AgAuZn$_3$ (#63) / r2SCAN / computed band gap including spin-orbit coupling 0.00 eV